With PET-OMAD-S (machine-learned potential), we obtain for Ti2AgCu intermetallic in P4mm a cell volume V (4 atoms) of 60.47 Å³.
With LDA, we obtain for CuHg2GaSe3S in Cm a conventional cell volume of 376.5 Å³ and a number of formula units Z of 2.
With r2SCAN+rVV10, we obtain for strontium nickel oxide (SrNi3O6) in R3 a volume of the conventional unit cell (hexagonal axes, Z = 3) of 306.3 Å³.
Calculations on titanium in P6/mmm with r2SCAN yield a conventional cell volume of 51.02 Å³ and a number of atoms in the cell of 3.
Calculations on NiCoPtAl3 intermetallic in P4mm with PBE yield a volume of the conventional unit cell (Z = 1) of 76.87 Å³.
Calculations on CaCu3Zn2V2O12 in Pn-3 with r2SCAN yield a volume of the unit cell (Z = 2) of 394.0 Å³.
Calculations on Cu3VTe3Se in R3m with r2SCAN yield a conventional cell volume (hexagonal axes) of 594.0 Å³, a number of formula units Z of 3 and a volume per atom of 24.75 Å³.
Calculations on CsKCdPb in Ama2 with HSE06 yield a conventional cell volume of 716.6 Å³ and a number of atoms in the cell of 16.
Calculations on InB3P4 in R3m with GFN1-xTB (tight binding) yield a unit cell volume (hexagonal axes) of 370.2 Å³ and a number of atoms in the cell of 24.
Calculations on carbon diselenide in Pna21 with rVV10 yield a cell volume V of 345.4 Å³ and a number of formula units Z of 4.
With r2SCAN+rVV10, we obtain for USi3O9 in P-6c2 a volume of the unit cell (26 atoms) of 421.7 Å³ and a volume per atom of 16.22 Å³.
Calculations on barium tantalum oxide (BaTaO3) in Pm-3m with TM yield a cell volume V of 68.74 Å³ and a number of formula units Z of 1.
Calculations on hafnium nitride (Hf4N3) in R3m with MACE-MPA-0 (machine-learned potential) yield a unit cell volume (hexagonal axes) of 279.0 Å³, a number of formula units Z of 3 and a volume per atom of 13.28 Å³.
With PBEsol, we obtain for TaIr2Ni intermetallic in P4/mmm a unit-cell volume (4 atoms) of 55.47 Å³.
Calculations on titanium vanadium carbide (Ti5VC2) in Pm with PBEsol yield a cell volume of 109.2 Å³ and a number of formula units Z of 1.
Calculations on TlFe3(SO4)2(OH)6 in R-3m with r2SCAN+U yield a unit cell volume (hexagonal axes, Z = 3) of 828.4 Å³.